Calculated properties

formula & space group & method & remark & activation barrier for oxygen vacancy migration in three dimensions [eV] \\
\hline
La2IrO6 (lanthanum iridium oxide) & P2_1/c, #14 & r2SCAN (on a learned potential's structures, which DFT didn't relax again where its forces were small, with any size correction from that potential's own relaxations) & here with no correction for the supercell's size & 1.92 \\